NiPdTe in #62 by r²SCAN, quasi-harmonic to first order, at constant pressure, with the electrons' part, if any → C$_p$(300 K) from r2SCAN 75.6 J/(mol K)